DFT results

crystal, space group, method, result
K₂ReBrCl₆, P1, r²SCAN+rVV10, unit cell volume (10 atoms) 323.0 Å³
Ag₂TiSe₃, Imm2, MACE-MPA-0 (machine-learned potential), unit cell volume (12 atoms) 327.5 Å³; volume per atom 27.29 Å³
NbO2, I41/amd, r²SCAN, unit cell volume (Z = 4) 141.8 Å³; volume per atom 11.81 Å³
Ba₂LaAg₃O₇, Pmmm, vdW-DF2, unit cell volume (13 atoms) 229.8 Å³; volume per atom 17.68 Å³
RhPt, P4/mmm, SevenNet-0 (machine-learned potential), unit cell volume (Z = 1) 29.96 Å³
Hf₅Pt₃, P-4m2, r²SCAN, unit cell volume (Z = 1) 147.7 Å³; volume per atom 18.47 Å³
AgAu₃GeSb₃, Pm-3m, GGA-PBEsol, unit cell volume (8 atoms) 175.0 Å³
ZnTi₄N₃, P6₃/mmc, GGA-PBEsol, unit cell volume 176.0 Å³; number of atoms in the cell 16; volume per atom 11.00 Å³
Y₂Ag₂Sn, P4/mbm, PET-OMat-S (machine-learned potential), unit cell volume 241.0 Å³; number of formula units Z 2
BiTaS₂Se₂, Cm, PBE+D3(BJ), unit cell volume 288.1 Å³; number of atoms in the cell 12
Sn₂GeSi, Pmm2, LDA, unit cell volume 105.7 Å³; number of formula units Z 1; volume per atom 26.42 Å³
SnGeBi₂Te₅, R3m, rev-vdW-DF2, "unit cell volume (hexagonal axes, 27 atoms) 894.3 Å³"
Mg₄Se₃S, Pm-3m, MACE-MPA-0+D3(BJ) (machine-learned potential), unit cell volume 153.5 Å³; number of formula units Z 1
Ti₃W₂MoB₄, Amm2, r²SCAN, unit cell volume 226.0 Å³; number of formula units Z 2
Cr2MnB4, Immm, r²SCAN, unit cell volume (14 atoms) 114.7 Å³
indium monochloride, Cmcm, r²SCAN+rVV10, unit cell volume 225.1 Å³; number of atoms in the cell 8
TaV2Mo5, I4/mmm, r²SCAN, unit cell volume 244.6 Å³; number of atoms in the cell 16; volume per atom 15.29 Å³
LaZnSi, P4/nmm, r²SCAN, unit cell volume 138.6 Å³; number of atoms in the cell 6; volume per atom 23.09 Å³
BiThO₂(IO₄), Pc, r²SCAN+D4, unit cell volume 264.1 Å³; number of formula units Z 2; volume per atom 14.67 Å³
BaSrLa2CoTe2O12, R3, r²SCAN+rVV10, unit cell volume (hexagonal axes) 755.1 Å³; number of atoms in the cell 57
wurtzite indium monophosphide, P6₃mc, revPBE+D3(BJ), unit cell volume (Z = 2) 100.8 Å³
NbGa₄, Cm, r²SCAN, unit cell volume (Z = 6) 511.8 Å³
Fe2PtCu2Ni2, C2/m, GGA-PBEsol, unit cell volume (Z = 2) 163.9 Å³; volume per atom 11.71 Å³
Na4Fe(As3O9)2·4H2O, P-1, r²SCAN+U, unit cell volume 487.5 Å³; number of atoms in the cell 41
titanium(III) nitride, -, PET-OMat-S (machine-learned potential), unit cell volume (Z = 4) 76.99 Å³
ZnNi₂SbO₆, R3, r²SCAN+U, unit cell volume (hexagonal axes) 311.7 Å³; number of atoms in the cell 30
La₂AgZn, Pmm2, r²SCAN, unit cell volume (Z = 1) 105.7 Å³
Ni₃ZnPt₂, C2/m, PET-OMat-S (machine-learned potential), unit cell volume 155.2 Å³; number of formula units Z 2
CaCuF₄, I4/mcm, r²SCAN, unit cell volume (Z = 4) 298.8 Å³
CoCd₄Zn₃Sn₈Sb₁₆, I-4, r²SCAN+rVV10, unit cell volume 2079 Å³; number of formula units Z 2
LaMnInS₃, P2₁/m, r²SCAN+rVV10, unit cell volume 296.2 Å³; number of atoms in the cell 12
copper thiogallate, R3m, revPBE+D3(BJ), "unit cell volume (hexagonal axes, Z = 3) 201.9 Å³; volume per atom 16.83 Å³"